| formula | space group | functional | cell volume [Å³] | number of formula units Z |
|---|---|---|---|---|
| K2GaAlTe4 | I-42m | r2SCAN+rVV10 | 568.8 | 2 |